{"formula": "monoclinic Cl₅P", "sg": "#12", "xc": "r2SCAN+rVV10 shifted to the HSE06 gap", "refractive index at 11° from [001] at a wavelength of 589 nm": 1.90, "refractive index at 589 nm in a direction 21° from the a axis": 1.98, "refractive index n along [010] at λ = 589 nm": 2.03, "experiment": "Cl5P (tetragonal, P4/n): refractive index 1.674 (single crystal, at 589 nm, in the basal plane)"}
{"formula": "monoclinic B₂O₆Te", "sg": "#14", "xc": "r2SCAN shifted to the HSE06 gap", "refractive index at 34° from [001] at a wavelength of 589 nm": 1.60, "refractive index n along [010] at λ = 589 nm": 1.64, "refractive index at 589 nm in a direction 22° from the a axis": 1.67}
{"formula": "In2V2O7", "sg": "Cm", "xc": "r2SCAN+U shifted to the HSE06 gap", "refractive index at 29° from [001] at a wavelength of 589 nm": 2.10, "refractive index n along [010] at λ = 589 nm": 2.11, "refractive index at 589 nm in a direction 19° from the a axis": 3.49}
{"formula": "orthorhombic CaMgNp₂O₈", "sg": "#65", "xc": "r2SCAN shifted to the HSE06 gap", "refractive index along the a axis at 589 nm": 2.19, "refractive index n along [010] at λ = 589 nm": 1.92, "index of refraction along c at a wavelength of 589 nm": 2.31}
{"formula": "La3Ti2TaO11", "sg": "Pmc21", "xc": "r2SCAN shifted to the HSE06 gap", "refractive index along the a axis at 589 nm": 2.21, "refractive index n along [010] at λ = 589 nm": 2.18, "index of refraction along c at a wavelength of 589 nm": 2.20}
{"formula": "tetragonal Ba₂Cu₂LaNbO₈", "sg": "#140", "xc": "r2SCAN shifted to the HSE06 gap", "ordinary refractive index at 589 nm": 2.53, "index of refraction along c at a wavelength of 589 nm": 2.15}
{"formula": "CaMn4O8", "sg": "P-1", "xc": "r2SCAN+U shifted to the HSE06 gap", "refractive index at 589 nm nearly normal to the ac plane": 1.96, "refractive index at 48° from [001] at a wavelength of 589 nm": 2.29, "refractive index at 589 nm in a direction 20° from the a axis": 2.42}
{"formula": "SrPS4", "sg": "P-1", "xc": "r2SCAN+rVV10 shifted to the HSE06 gap", "refractive index at 38° from [001] at a wavelength of 589 nm": 2.22, "refractive index at 589 nm for light polarized almost perpendicular to the bc plane": 2.25, "n (λ = 589 nm, E at 45° to b)": 2.41}
{"formula": "orthorhombic Ag₂Cs₂S₄Zr", "sg": "#21", "xc": "r2SCAN+rVV10 shifted to the HSE06 gap", "refractive index along the a axis at 589 nm": 2.33, "refractive index n along [010] at λ = 589 nm": 2.25, "index of refraction along c at a wavelength of 589 nm": 2.32}
{"formula": "monoclinic Cl₆RaRu", "sg": "#15", "xc": "r2SCAN+rVV10 shifted to the HSE06 gap", "refractive index at 12° from [001] at a wavelength of 589 nm": 2.07, "refractive index n along [010] at λ = 589 nm": 2.11, "refractive index at 589 nm in a direction 15° from the a axis": 2.27}
{"formula": "monoclinic K₂O₄PbSr", "sg": "#10", "xc": "r2SCAN shifted to the HSE06 gap", "refractive index at 37° from [001] at a wavelength of 589 nm": 1.96, "refractive index n along [010] at λ = 589 nm": 2.06, "refractive index at 589 nm in a direction 19° from the a axis": 2.10}
{"formula": "monoclinic AgO₅SnV", "sg": "#15", "xc": "r2SCAN shifted to the HSE06 gap", "refractive index at 589 nm in a direction 41° from the a axis": 2.10, "refractive index at 17° from [001] at a wavelength of 589 nm": 2.13, "refractive index n along [010] at λ = 589 nm": 2.21}
{"formula": "Rb2Pu3ZrO12", "sg": "Cm", "xc": "r2SCAN shifted to the HSE06 gap", "refractive index at 589 nm in a direction 7° from the a axis": 2.35, "n(589 nm) nearly ⊥ ab": 2.60, "refractive index n along [010] at λ = 589 nm": 2.74}
{"formula": "Ba7Ti2Nb4O21", "sg": "R-3m", "xc": "r2SCAN shifted to the HSE06 gap", "ordinary refractive index at 589 nm": 2.25, "index of refraction along c at a wavelength of 589 nm": 2.14}
{"formula": "HfP2S8", "sg": "P-4n2", "xc": "r2SCAN+rVV10 shifted to the HSE06 gap", "ordinary refractive index at 589 nm": 2.48, "index of refraction along c at a wavelength of 589 nm": 2.33}
{"formula": "Ra2ZnP2", "sg": "Ibam", "xc": "r2SCAN+rVV10 shifted to the HSE06 gap", "refractive index along the a axis at 589 nm": 3.40, "refractive index n along [010] at λ = 589 nm": 3.48, "index of refraction along c at a wavelength of 589 nm": 3.76}
{"formula": "HfTiO4", "sg": "P-1", "xc": "r2SCAN shifted to the HSE06 gap", "refractive index at 15° from [001] at a wavelength of 589 nm": 2.19, "n (λ = 589 nm, E at 17° to b)": 2.24, "refractive index at 589 nm in a direction 20° from the a axis": 2.32}
{"formula": "beta-BiF₃", "xc": "r2SCAN shifted to the HSE06 gap + SOC", "refractive index along the a axis at 589 nm": 1.95, "refractive index n along [010] at λ = 589 nm": 1.93, "index of refraction along c at a wavelength of 589 nm": 1.89, "experiment": "BiF3 (phase not stated): refractive index 1.64 (at 10000 nm)"}
{"formula": "AuScTe2", "sg": "P-421m", "xc": "r2SCAN shifted to the HSE06 gap + SOC", "ordinary refractive index at 589 nm": 5.05, "index of refraction along c at a wavelength of 589 nm": 4.29}
{"formula": "monoclinic CuLiS₃Zr", "sg": "#11", "xc": "r2SCAN shifted to the HSE06 gap", "index of refraction for 589 nm light polarized perpendicular to the bc-plane": 3.07, "refractive index n along [010] at λ = 589 nm": 3.31, "index of refraction along c at a wavelength of 589 nm": 3.79}
{"formula": "trigonal In₂Mg₂SSe₄", "sg": "#164", "xc": "r2SCAN+rVV10 shifted to the HSE06 gap", "ordinary refractive index at 589 nm": 2.57, "index of refraction along c at a wavelength of 589 nm": 2.95}
{"formula": "RaBiO2Br", "sg": "Cmcm", "xc": "r2SCAN+rVV10 shifted to the HSE06 gap", "refractive index along the a axis at 589 nm": 2.09, "refractive index n along [010] at λ = 589 nm": 2.02, "index of refraction along c at a wavelength of 589 nm": 2.14}
{"formula": "C8H8CuN2O6", "sg": "P21/c", "xc": "r2SCAN+rVV10 shifted to the HSE06 gap", "refractive index at 589 nm in a direction 43° from the a axis": 1.52, "refractive index at 26° from [001] at a wavelength of 589 nm": 1.61, "refractive index n along [010] at λ = 589 nm": 1.66}
{"formula": "monoclinic Br₈Sr₂TlY", "sg": "#10", "xc": "r2SCAN+rVV10 shifted to the HSE06 gap", "refractive index at 44° from [001] at a wavelength of 589 nm": 1.85, "refractive index at 589 nm in a direction 44° from the a axis": 1.87, "refractive index n along [010] at λ = 589 nm": 1.90}
{"formula": "C5H7N3OS2", "sg": "P-1", "xc": "r2SCAN+rVV10 shifted to the HSE06 gap", "n (λ = 589 nm, E at 33° to b)": 1.60, "n (λ = 589 nm, E at 57° to b)": 2.00, "refractive index at 36° from [001] at a wavelength of 589 nm": 2.11}
{"formula": "orthorhombic BrI₂LiNa₂", "sg": "#36", "xc": "r2SCAN shifted to the HSE06 gap + SOC", "refractive index along the a axis at 589 nm": 1.85, "refractive index n along [010] at λ = 589 nm": 1.84, "index of refraction along c at a wavelength of 589 nm": 1.84}
{"formula": "rhombohedral CrO₂₄P₆Sn₂Ti₃", "sg": "#146", "xc": "r2SCAN+U shifted to the HSE06 gap", "ordinary refractive index at 589 nm": 1.90, "index of refraction along c at a wavelength of 589 nm": 1.78}
{"formula": "monoclinic CeO₂SeY", "sg": "#8", "xc": "r2SCAN shifted to the HSE06 gap", "refractive index at 589 nm in a direction 5° from the a axis": 2.05, "n(589 nm) nearly ⊥ ab": 2.12, "refractive index n along [010] at λ = 589 nm": 2.14}
{"formula": "hexagonal Cl₂HLa", "sg": "#194", "xc": "r2SCAN+rVV10 shifted to the HSE06 gap", "ordinary refractive index at 589 nm": 2.01, "index of refraction along c at a wavelength of 589 nm": 1.86}
{"formula": "tetragonal K₄O₁₂TiU₃", "sg": "#139", "xc": "r2SCAN+U shifted to the HSE06 gap", "ordinary refractive index at 589 nm": 2.16, "index of refraction along c at a wavelength of 589 nm": 2.15}
{"formula": "monoclinic Cr₅LiSe₈", "sg": "#8", "xc": "r2SCAN shifted to the HSE06 gap", "refractive index at 19° from [001] at a wavelength of 589 nm": 3.11, "refractive index n along [010] at λ = 589 nm": 3.42, "refractive index at 589 nm in a direction 35° from the a axis": 3.58}
{"formula": "monoclinic Cu₃FK₂O₁₂P₃Zn", "sg": "#11", "xc": "r2SCAN shifted to the HSE06 gap", "refractive index at 28° from [001] at a wavelength of 589 nm": 1.64, "refractive index n along [010] at λ = 589 nm": 1.72, "refractive index at 589 nm in a direction 28° from the a axis": 1.76}